Computed values

When Pt2SnO6 in C2/m (for T = 300 K) is calculated with r2SCAN+rVV10, the median v_g of heat-carrying phonons along the direction of lowest κ is 1.2 km s⁻¹ and the median lifetime of phonons carrying heat along the worst-conducting direction is 54 ps.
When manganese(II) metasilicate in P2_1/c (for T = 600 K) is calculated with r2SCAN+U, the median v_g (heat carriers, highest-κ direction) is 2.4 km s⁻¹ and the median τ_ph (heat carriers, highest-κ direction) is 0.77 ps.
When Rb2NaAl3F12 in P2_1/m (for T = 300 K) is calculated with r2SCAN meta-GGA, the median v_g of heat-carrying phonons along the direction of lowest κ is 1.6 km s⁻¹ and the median lifetime of phonons carrying heat along the worst-conducting direction is 4.0 ps.
We ran r2SCAN+rVV10 on BaGdCuSe3 in Cmcm (for T = 300 K) and found that its median v_g of heat-carrying phonons along the direction of lowest κ is 1.5 km s⁻¹ and its median lifetime of phonons carrying heat along the worst-conducting direction is 20 ps.
When Ba2Ag(BO3)2 in C2/m (for T = 600 K) is calculated with r2SCAN meta-GGA, the median v_g (heat carriers, highest-κ direction) is 1.9 km s⁻¹ and the median τ_ph (heat carriers, highest-κ direction) is 2.1 ps.
We ran r2SCAN+rVV10 on tungsten dioxydifluoride in Cmcm (for T = 600 K) and found that its median v_g of heat-carrying phonons along the direction of lowest κ is 1.3 km s⁻¹ and its median lifetime of phonons carrying heat along the worst-conducting direction is 2.1 ps.
We ran r2SCAN+U on CaNi3(CO3)4 in R32 (for T = 300 K) and found that its median speed of heat-carrying phonons is 2.9 km s⁻¹.
We ran r2SCAN meta-GGA on dolomite-type barium titanium borate (for T = 300 K) and found that its median v_g of heat-carrying phonons along the direction of lowest κ is 1.4 km s⁻¹ and its median lifetime of phonons carrying heat along the worst-conducting direction is 1.6 ps.
When CaBi2O4 in C2/m (for T = 300 K) is calculated with r2SCAN meta-GGA, the median v_g of heat-carrying phonons along the direction of lowest κ is 1.5 km s⁻¹ and the median lifetime of phonons carrying heat along the worst-conducting direction is 19 ps.
We ran r2SCAN meta-GGA on Hf2N2S in Immm (for T = 300 K) and found that its median v_g (heat carriers, highest-κ direction) is 2.3 km s⁻¹ and its median τ_ph (heat carriers, highest-κ direction) is 21 ps.
We ran r2SCAN meta-GGA on YCoC in P4_2/mmc (for T = 600 K) and found that its median v_g of heat-carrying phonons along the direction of lowest κ is 1.7 km s⁻¹ and its median lifetime of phonons carrying heat along the worst-conducting direction is 12 ps.
We ran r2SCAN+rVV10 on Tl2SnAs2S6 in P-3 (for T = 300 K) and found that its median v_g (heat carriers, highest-κ direction) is 1.0 km s⁻¹ and its median τ_ph (heat carriers, highest-κ direction) is 1.4 ps.
When Er3BeCrS7 in P63 (at 300 K) is calculated with r2SCAN meta-GGA, the median v_g of heat-carrying phonons along the direction of lowest κ is 1.6 km s⁻¹ and the median lifetime of phonons carrying heat along the worst-conducting direction is 11 ps.
When CrMo2Se4S2 in Pc (for T = 600 K) is calculated with r2SCAN+rVV10, the median v_g of heat-carrying phonons along the direction of lowest κ is 1.4 km s⁻¹ and the median lifetime of phonons carrying heat along the worst-conducting direction is 64 ps.
We ran r2SCAN+rVV10 on CrTeS4 in P2/m (at 600 K) and found that its median v_g (heat carriers, highest-κ direction) is 2.7 km s⁻¹ and its median τ_ph (heat carriers, highest-κ direction) is 6.0 ps.
When Sr2BN2F in Pnma (for T = 300 K) is calculated with r2SCAN meta-GGA, the median v_g of heat-carrying phonons along the direction of lowest κ is 1.6 km s⁻¹ and the median lifetime of phonons carrying heat along the worst-conducting direction is 10 ps.
We ran r2SCAN+rVV10 on ordered GeSe0.75S0.25 in P-1 (for T = 300 K) and found that its median v_g (heat carriers, highest-κ direction) is 1.6 km s⁻¹ and its median τ_ph (heat carriers, highest-κ direction) is 16 ps.
When KGeON in Pca21 (at 600 K) is calculated with r2SCAN meta-GGA, the median v_g of heat-carrying phonons along the direction of lowest κ is 1.8 km s⁻¹ and the median lifetime of phonons carrying heat along the worst-conducting direction is 3.6 ps.
When gold monosulfide in C2/m (for T = 300 K) is calculated with r2SCAN+rVV10, the median v_g (heat carriers, highest-κ direction) is 1.8 km s⁻¹ and the median τ_ph (heat carriers, highest-κ direction) is 26 ps.